Simulation summary

Ca6Y2O [Fm-3m] / GGA-PBEsol / computed band gap 0.00 eV
InB₃O₆ [C2] / HSE / computed band gap 5.27 eV